Simulation summary

## ScAg8Al4 (I4/mmm)
r²SCAN results
absolute value of the nuclear quadrupole coupling constant of aluminum: 2.92 MHz
highest ν_NQR(Al): 0.852 MHz

## NaCdSbS3 (C2/c)
r²SCAN results
absolute value of the nuclear quadrupole coupling constant of antimony: 329 MHz
highest ν_NQR(Sb): 96.8 MHz

## CsRbPdF4 (Pmmm)
r²SCAN results
absolute value of the nuclear quadrupole coupling constant of rubidium: 8.46 MHz
highest ν_NQR(Rb): 4.75 MHz
V_zz at the F nucleus: 14.6 ×10²¹ V/m²
EFG asymmetry parameter η at the F site: 0.06

## SrZn11Ga (C2/m)
r²SCAN results
absolute value of the nuclear quadrupole coupling constant of gallium: 9.56 MHz
highest ν_NQR(Ga): 5.09 MHz

## Ba2CrTaO6 (P63/mmc)
r2SCAN+U results
absolute value of the nuclear quadrupole coupling constant of tantalum: 332 MHz
highest ν_NQR(Ta): 71.1 MHz

## CeNiScSe3 (Cmcm)
r²SCAN results
absolute value of the nuclear quadrupole coupling constant of scandium: 7.24 MHz
highest ν_NQR(Sc): 1.50 MHz

## SrTiPt2Zn (I-4m2)
r²SCAN results
absolute value of the nuclear quadrupole coupling constant of titanium: 4.15 MHz
highest ν_NQR(Ti): 0.890 MHz
V_zz at the Zn nucleus: 2.62 ×10²¹ V/m²
EFG asymmetry parameter η at the Zn site: 0.00
absolute value of the nuclear quadrupole coupling constant of zinc: 7.73 MHz
highest ν_NQR(Zn): 2.32 MHz

## Cu2Au2Zn (C2/m)
r²SCAN results
absolute value of the nuclear quadrupole coupling constant of zinc: 8.26 MHz
highest ν_NQR(Zn): 2.47 MHz

## BaAu2GaAl (I-4m2)
r²SCAN results
absolute value of the nuclear quadrupole coupling constant of gallium: 7.61 MHz
highest ν_NQR(Ga): 3.81 MHz
V_zz at the Al nucleus: -1.01 ×10²¹ V/m²
EFG asymmetry parameter η at the Al site: 0.00
absolute value of the nuclear quadrupole coupling constant of aluminum: 3.58 MHz
highest ν_NQR(Al): 1.07 MHz

## La2Ru2Zn3 (C2/m)
r²SCAN results
absolute value of the nuclear quadrupole coupling constant of ruthenium: 163 MHz
highest ν_NQR(Ru): 43.9 MHz

## MgZr2In (I4/mmm)
r²SCAN results
absolute value of the nuclear quadrupole coupling constant of zirconium: 18.3 MHz
highest ν_NQR(Zr): 5.48 MHz
V_zz at the In nucleus: -5.32 ×10²¹ V/m²
EFG asymmetry parameter η at the In site: 0.05
absolute value of the nuclear quadrupole coupling constant of indium: 99.3 MHz
highest ν_NQR(In): 16.5 MHz

## Ti6AuGa (Pm-3)
r²SCAN results
absolute value of the nuclear quadrupole coupling constant of gallium: 0.207 MHz
highest ν_NQR(Ga): 0.104 MHz

## GeAsTe3 (P-31m)
r2SCAN+rVV10 results
absolute value of the nuclear quadrupole coupling constant of arsenic: 26.0 MHz
highest ν_NQR(As): 13.0 MHz
V_zz at the Te nucleus: 32.5 ×10²¹ V/m²
EFG asymmetry parameter η at the Te site: 0.07

## Zr2IrGa2 (P4/mbm)
r²SCAN results
absolute value of the nuclear quadrupole coupling constant of gallium: 9.83 MHz
highest ν_NQR(Ga): 4.92 MHz

## Na4In3AlSe8 (R-3m)
r²SCAN results
absolute value of the nuclear quadrupole coupling constant of aluminum: 0.427 MHz
highest ν_NQR(Al): 0.128 MHz

## Y2PdCuGa4 (Amm2)
r²SCAN results
absolute value of the nuclear quadrupole coupling constant of copper: 7.85 MHz
highest ν_NQR(Cu): 3.93 MHz

## Ba2Pt4InBi3 (P-4m2)
r2SCAN+rVV10 results
absolute value of the nuclear quadrupole coupling constant of indium: 40.2 MHz
highest ν_NQR(In): 6.71 MHz

## CsSrCrO4 (P21/m)
r2SCAN+U results
absolute value of the nuclear quadrupole coupling constant of strontium: 28.6 MHz
highest ν_NQR(Sr): 4.65 MHz
V_zz at the Cr nucleus: 7.82 ×10²¹ V/m²
EFG asymmetry parameter η at the Cr site: 0.10
absolute value of the nuclear quadrupole coupling constant of chromium: 28.4 MHz
highest ν_NQR(Cr): 14.2 MHz

## Ba2CaGa2O6 (I4/mmm)
r²SCAN results
absolute value of the nuclear quadrupole coupling constant of calcium: 1.33 MHz
highest ν_NQR(Ca): 0.285 MHz
V_zz at the Ga nucleus: 1.93 ×10²¹ V/m²
EFG asymmetry parameter η at the Ga site: 0.00
absolute value of the nuclear quadrupole coupling constant of gallium: 7.99 MHz
highest ν_NQR(Ga): 4.00 MHz

## Nb2Se2IBr (Imm2)
r2SCAN+rVV10 results
absolute value of the nuclear quadrupole coupling constant of bromine: 103 MHz
highest ν_NQR(Br): 51.4 MHz

## Ag3CuS2 (I41/a)
r²SCAN results
absolute value of the nuclear quadrupole coupling constant of sulfur: 5.76 MHz
highest ν_NQR(S): 3.27 MHz

## CuMg30MnO32 (P4/mmm)
r2SCAN+U results
absolute value of the nuclear quadrupole coupling constant of manganese: 30.4 MHz
highest ν_NQR(Mn): 9.13 MHz

## weberite-type Na2MgScF7
r²SCAN results
absolute value of the nuclear quadrupole coupling constant of scandium: 18.3 MHz
highest ν_NQR(Sc): 3.86 MHz

## HfTi2Zn (P4/mmm)
r²SCAN results
absolute value of the nuclear quadrupole coupling constant of titanium: 7.50 MHz
highest ν_NQR(Ti): 1.49 MHz
V_zz at the Zn nucleus: 0.39 ×10²¹ V/m²
EFG asymmetry parameter η at the Zn site: 0.00
absolute value of the nuclear quadrupole coupling constant of zinc: 1.14 MHz
highest ν_NQR(Zn): 0.342 MHz

## ordered K0.5Na0.5F (R-3m)
r²SCAN results
absolute value of the nuclear quadrupole coupling constant of sodium: 1.67 MHz
highest ν_NQR(Na): 0.833 MHz
V_zz at the F nucleus: -0.22 ×10²¹ V/m²
EFG asymmetry parameter η at the F site: 0.00

## IrPdAl2 (P4/mmm)
r²SCAN results
absolute value of the nuclear quadrupole coupling constant of aluminum: 0.958 MHz
highest ν_NQR(Al): 0.288 MHz

## Rh3CuB2 (Ibam)
r²SCAN results
absolute value of the nuclear quadrupole coupling constant of boron: 0.097 MHz
highest ν_NQR(B): 0.048 MHz

## Ba2HfS4 (I4/mmm)
r2SCAN+rVV10 results
absolute value of the nuclear quadrupole coupling constant of hafnium: 220 MHz
highest ν_NQR(Hf): 47.1 MHz

## BiSnS2Cl (C2/m)
r2SCAN+rVV10 results
absolute value of the nuclear quadrupole coupling constant of chlorine: 14.8 MHz
highest ν_NQR(Cl): 7.44 MHz

## Sr4Al6PoO12 (I-43m)
r²SCAN results
absolute value of the nuclear quadrupole coupling constant of aluminum: 5.38 MHz
highest ν_NQR(Al): 1.61 MHz
V_zz at the Po nucleus: 0.00 ×10²¹ V/m²
V_zz at the O nucleus: 2.20 ×10²¹ V/m²
EFG asymmetry parameter η at the O site: 0.78
absolute value of the nuclear quadrupole coupling constant of oxygen: 1.36 MHz

## Cu2MgSiSe3S (Cm)
r²SCAN results
absolute value of the nuclear quadrupole coupling constant of magnesium: 5.63 MHz
highest ν_NQR(Mg): 1.67 MHz
V_zz at the Si nucleus: -0.122 ×10²¹ V/m²
EFG asymmetry parameter η at the Si site: 0.78
V_zz at the S nucleus: 10.4 ×10²¹ V/m²
EFG asymmetry parameter η at the S site: 0.17

## TaV2Fe3 (P4/mmm)
r²SCAN results
absolute value of the nuclear quadrupole coupling constant of vanadium: 0.059 MHz
highest ν_NQR(V): 0.013 MHz